## FrHCl6 [C2/m]
r2SCAN+rVV10 results
field gradient Vzz (Fr): 4.98 ×10²¹ V/m²
field gradient's asymmetry (Fr): 0.36
field gradient Vzz (H): 0.50 ×10²¹ V/m²
field gradient's asymmetry (H): 0.11
quadrupole coupling size (H): 0.035 MHz
highest NQR line (H): 0.027 MHz

## La3Pd2Sn2 [Pbcm]
r²SCAN results
field gradient Vzz (Pd): 19.3 ×10²¹ V/m²
field gradient's asymmetry (Pd): 0.08
quadrupole coupling size (Pd): 308 MHz
highest NQR line (Pd): 92.3 MHz